Within HSE06, a (110)-oriented K3BP2 surface (C2/c, No. 15) (slab thickness = 18.5 Å) is found to have a surface EA of 1.21 eV.
Within r2SCAN with spin–orbit coupling, mobile electrons in V2Ca3O8 (C2/m, No. 12) is found to have a largest ratio of power factor to scattering time at room temperature of 12 ×10¹⁰ W/(m K² s), a largest ratio of power factor to scattering time at 600 K of 18 ×10¹⁰ W/(m K² s) and a largest ratio of power factor to scattering time at 900 K of 19 ×10¹⁰ W/(m K² s).
Within r2SCAN with spin–orbit coupling, PtNaRbP2 (Cmcm, No. 63) is found to have a valence-band spin-splitting energy of 0.00 meV, a spin-splitting parameter α of the valence band of 0.00 eV Å, an energy separation of the spin-split conduction bands of 0.00 meV and a spin-splitting strength α in the conduction band of 0.00 eV Å.
Ti2SrO5 (Cmcm, No. 63) was studied in r2SCAN, where its first-neighbor distance r(Ti–O) equals 1.89 Å and its first-neighbor distance r(Sr–O) equals 2.41 Å.
Within optB88-vdW, Sn2Ca2GeP (P4mm, No. 99) is found to have a calculated band gap of 0.00 eV.
As measured, TiTe2 (P-3m1) has a formation enthalpy of -50.9 kcal/mol. Within RPA@r2SCAN, TiTe2 (P6_3/mmc, No. 194) is found to have a formation energy per atom of -0.68 eV/atom.
Within HSE06, a (10-11)-oriented PdZnSrF6 surface (P312, No. 149) (F-terminated, with F and Pd beneath, from the bulk band edges) is found to have a surface EA of 3.68 eV.
C14 Laves phase Re2Sc was studied in r2SCAN, where its mass density equals 13.50 g/cc, its energy relative to competing phases equals -176 meV per atom, its cohesive energy equals 6.65 eV/atom and its DOS at E_F equals 0.65 per eV per atom.
Ag3In(IO3)6 (P-1) was studied in r2SCAN with spin–orbit coupling, where its E_g (r2SCAN+SOC) equals 2.48 eV.
Within r2SCAN, TaBi2YO7 (Imma, No. 74) is found to have an a-axis hole effective mass of 1.9 m_0, a b-axis hole mass m_h,b of 14 m_0 and a hole effective mass along [001] of 38 m_0.
Within r2SCAN, NdHO (P4/nmm, No. 129) is found to have a ratio of bulk to shear moduli (K/G) of 1.85, a v_l of 5.62 km/s, a shear-wave speed c_s of 3.15 km/s, an average acoustic velocity of 3.50 km/s, a θ_Debye of 428 K and a lower limit of lattice thermal conductivity of 1.1 W m-1 K-1.
Holes in SrGa2Se2S2 (Cccm) was studied in HSE06 with spin–orbit coupling, where its thermoelectric power at 900 K and a carrier density of 1e+18 cm⁻³ equals 696 μV K⁻¹, its thermoelectric power at 900 K and a carrier density of 1e+19 cm⁻³ equals 498 μV K⁻¹, its thermoelectric power at 900 K and a carrier density of 1e+20 cm⁻³ equals 301 μV K⁻¹ and its thermoelectric power at 900 K and a carrier density of 1e+21 cm⁻³ equals 125 μV K⁻¹.
Pd2Na2Sb (C2/c, No. 15) was studied in r2SCAN, where its intrinsic (phonon-limited) resistivity along the easy transport direction at room temperature equals 17.37 μΩ cm.
Within r2SCAN+D3(BJ), Li substituting for Sb (site 2 of 3) in SbTe (P-3m1) (4.17% Li) is found to have a cell parameter a of 4.267 Å, a lattice parameter c of 23.99 Å, an average nearest-neighbor distance at the 6-coordinate dopant site of 2.983 Å and a volume change per atom of -2.129 %.
Within PBEsol, ordered Sn0.5Ge0.5As (I-42d, No. 122) is found to have an electronic DOS in a window of about ±0.2 eV centered on the Fermi energy of 0.300 states/eV per atom.
LaFr3F6 (C2/m, No. 12) was studied in r2SCAN, where its first-neighbor distance r(La–F) equals 2.33 Å and its first-neighbor distance r(Fr–F) equals 2.99 Å.
WTi7N8 (Fm-3m, No. 225) was studied in r2SCAN, where its formation energy per atom equals -1.71 eV/atom.
Within r2SCAN, La2IrS5 (Pbam) is found to have a d(log moment)/d(log volume) of 3.60 and a modulus of hydrostatic compression of 78.6 GPa.
In5SnSb3Te (P1) was studied in r2SCAN with spin–orbit coupling (remark: The undoped crystal's own electrons and holes change the coefficient by 10 μV/K or more up to 10¹⁹ per cm³ at 300 K, up to 10¹⁹ at 600 K and up to 10²⁰ at 900 K, and the second set's often at heavier doping and lower temperature too. Those values, of which some even have their sign reversed, hang on the gap, and on giving electrons and holes the same relaxation time. r2SCAN usually makes a gap too narrow. HSE06 gives these bands a gap of 0.12 eV), where its S (undoped, highest-σ direction, 300 K) equals -70 μV K⁻¹, its S (undoped, highest-σ direction, 600 K) equals -58 μV K⁻¹, its S (undoped, highest-σ direction, 900 K) equals -67 μV K⁻¹, its intrinsic Seebeck coefficient along the second most conductive axis at room temperature equals -75 μV K⁻¹, its intrinsic Seebeck coefficient along the second most conductive axis at 600 K equals -63 μV K⁻¹ and its intrinsic Seebeck coefficient along the second most conductive axis at 900 K equals -73 μV K⁻¹.
NaH3Se2O6 (P2_1/c, No. 14) was studied in r2SCAN, where its m_e* (DOS) equals 4.3 m_0, its N_C (300 K) equals 2.2e+20 per cm³, its energy distance from the lowest conduction band to the next equals 0.00 eV, its m_h equals 5.8 m_0, its density of states effective mass of holes equals 6.5 m_0 and its effective density of states at the valence band edge at room temperature equals 4.1e+20 per cm³.
Within r2SCAN+rVV10, monolayer phosphorene stacked on monolayer HgI2 is found to have an interlayer binding energy of 12.0 meV/Å^2, an interlayer spacing of 3.56 Å and an interface dipole potential step of 0.0154 eV.
ordered YAgSe1.5S0.5 (Cm, No. 8) was studied in r2SCAN, where its first moment of the normalized silver partial phonon density of states equals 72 cm-1, its first moment of the normalized yttrium partial phonon density of states equals 132 cm-1, its first moment of the normalized selenium partial phonon density of states equals 139 cm-1 and its first moment of the normalized sulfur partial phonon density of states equals 218 cm-1.
Hole-type charge carriers in C4H7N8NaO3 (P-1, No. 2) was studied in r2SCAN with spin–orbit coupling (remark: The holes are so heavy that they may hop rather than move in bands, which the calculation assumes), where its largest ratio of power factor to scattering time at room temperature equals 4.3 ×10¹⁰ W/(m K² s), its largest ratio of power factor to scattering time at 600 K equals 5.5 ×10¹⁰ W/(m K² s) and its largest ratio of power factor to scattering time at 900 K equals 6.0 ×10¹⁰ W/(m K² s).
In the lab, MoS2 (P63/mmc) shows a linear thermal expansion coefficient of 5.84 10⁻⁶/K (hexagonal, polycrystal, 300 to 810 K, pellet, 95% dense). MoS2 (P6_3/mmc, No. 194) was studied in r2SCAN+rVV10, where its mean linear thermal expansion coefficient at room temperature within the full quasi-harmonic approximation (r2SCAN) equals 7.7 10⁻⁶/K, its fraction of the positive contribution to thermal expansion canceled by modes with negative Grüneisen parameters at room temperature (r2SCAN) equals 0.00 %, its minimum principal CTE α_min at room temperature (r2SCAN) equals 6.1 10⁻⁶/K and its largest principal thermal expansion coefficient at room temperature calculated with r2SCAN equals 9.8 10⁻⁶/K.
Nb2AgBa3O9 (C2/m, No. 12) was studied in r2SCAN, where its O 2p PDOS per atom integrated over occupied states equals 5.1 and its O 2p-band center vs. VBM (occupied states) equals -2.64 eV.
Within r2SCAN, ScRhAu2 (I4/mmm) is found to have an abs. cross section per particle volume (small sphere in water, 400–700 nm) of 9.9 μm²/μm³ and an abs. cross section per particle volume (small sphere in water, 700–1350 nm) of 5.2 μm²/μm³.
ordered Ta2Se0.25S0.75 (I4mm, No. 107) (external pressure of 12 GPa) was studied in LDA, where its electronic DOS in a window of about ±0.4 eV centered on the Fermi energy equals 0.488 states/eV per atom.
Within HSE06, In2TeCl (Pmmn, No. 59) is found to have a calculated fundamental gap including spin–orbit effects of 0.00 eV.
Within HSE06 with spin–orbit coupling, holes in Ba2SrAl2As4 (C2/m) is found to have a largest ratio of power factor to scattering time at room temperature of 9.4 ×10¹⁰ W/(m K² s), a largest ratio of power factor to scattering time at 600 K of 23 ×10¹⁰ W/(m K² s) and a largest ratio of power factor to scattering time at 900 K of 34 ×10¹⁰ W/(m K² s).
Within r2SCAN, Cu3AsSe4 (P-43m) is found to have a high-energy cut-off of the phonon spectrum of 27 meV.
Within r2SCAN, Ni3Fe (Pmmm, No. 47) is found to have an unscreened plasma energy of the conduction electrons of 6.68 eV, a minimum principal-axis bare plasma energy ħω_p,min of 6.19 eV, a lowest plasmon energy of 11.64 eV, a −ε_1/ε_2 at 633 nm of 0.27, a solar absorptance α_s (opaque) of 32 % and a visible light transmittance of a 10 nm film of 16 %.
Within HSE06 with spin–orbit coupling, electrons in Ba2TeSe (R-3m) is found to have a thermoelectric power at 900 K and a carrier density of 1e+18 cm⁻³ of -633 μV K⁻¹, a thermoelectric power at 900 K and a carrier density of 1e+19 cm⁻³ of -435 μV K⁻¹, a thermoelectric power at 900 K and a carrier density of 1e+20 cm⁻³ of -242 μV K⁻¹ and a thermoelectric power at 900 K and a carrier density of 1e+21 cm⁻³ of -88 μV K⁻¹.